Computed values

Calculations on Mn3B7O13Cl in F-43c with HSE06 yield a max abs(m) in Mn atomic spheres of 4.22 Bohr magnetons.
Calculations on Ba2AlGe3 in Pmm2, #25 with r2SCAN yield a n(Ba 5p) per atom summed over filled states of 6.0, a mean energy of the filled barium 5p states measured from the Fermi level of -13.84 eV, a n(Al 3p) per atom summed over filled states of 2.4, a mean energy of the filled aluminum 3p states measured from the Fermi level of -3.27 eV, a n(Ge 4s) per atom summed over filled states of 1.4 and a mean energy of the filled germanium 4s states measured from the Fermi level of -8.88 eV.
With r2SCAN, we obtain for Tl3SrCd2F9 in P-3m1, #164 a ΔE_hull of 47 meV/atom, an E_coh per atom of 3.76 eV/atom, a ρ_calc of 6.55 g/cm³ and a spin-orbit-corrected formation energy per atom of -2.517 eV/atom.
With r²SCAN+rVV10, we obtain for Tl2PdCl4 in P4/mmm, #123 (T = 300 K) a third-order anharmonic force in classically sampled thermal configurations as a percent of the harmonic force of 22, a percentage contribution of four-phonon processes to the scattering of heat-carrying phonons of 18 and a coherence contribution to lattice thermal conductivity in percent of 16.